Simulation summary

HSE06+D3 gives monoclinic C6H4Br2O2S (Pc, No. 7) a volume of the unit cell (30 atoms) of 428.7 Å³.
r²SCAN predicts that tetragonal Cs3NiO4 (I-42m, No. 121) has a volume of the unit cell (Z = 2) of 364.0 Å³ and a volume per atom of 22.75 Å³.